Computed values

Q: What does r2SCAN meta-GGA give for tetragonal titanium cobalt antimonide Ti<sub>4</sub>CoSb<sub>2</sub> (space group I4/mcm)?
A: The bulk modulus is 95 GPa.